[r2SCAN meta-GGA] FeB-type TiSi: rms displacement along one axis at 0 K (Ti) = 0.040 Å, rms displacement along one axis at 0 K (Si) = 0.044 Å
[HSE06 with spin–orbit coupling] W₂MoSe₄S₂ [P3m1, trigonal], p-type transport: Seebeck coefficient at 600 K (doping 1e+18 per cm³) = 499 μV/K, Seebeck coefficient at 600 K (doping 1e+19 per cm³) = 303 μV/K, Seebeck coefficient at 600 K (doping 1e+20 per cm³) = 130 μV/K, Seebeck coefficient at 600 K (doping 1e+21 per cm³) = 59 μV/K
[r2SCAN meta-GGA] AgPuO4 [Cmmm]: density = 8.17 g/cm³
[r2SCAN meta-GGA] ScNbC [Pmmn]: unscreened plasma energy of free electrons = 3.26 eV, least unscreened plasma energy over polarisations = 1.66 eV, lowest plasmon = 17.15 eV, plasmonic quality −ε1/ε2 at 633 nm = 0.13, sunlight absorbed by an opaque piece = 48 %, daylight through a 10 nm film = 36 %
[r2SCAN with HSE06 band edges] ZnGaON [Pca2₁, orthorhombic], Si incorporated on the Ga sublattice (Si_Ga), at the chemical potentials of the host's decomposition phases (remark: further charges may be stable): formation energy with Fermi level in mid gap = -0.39 eV
[r2SCAN meta-GGA] La2Pt2Si [Immm]: nearest neighbours (Pt–Si) = 2.62 Å, nearest neighbours (La–Pt) = 3.09 Å
[r2SCAN meta-GGA] GeO₂ [Pna2₁, orthorhombic], (011) surface plane, terminated by a half layer of O over O and Ge: mean surface energy = 0.63 J/m², mean tensile surface stress averaged over directions = 0.5 N/m
[r2SCAN meta-GGA] Sr₅Cu [Cm, monoclinic]: site moments (Cu) = 0.04 μB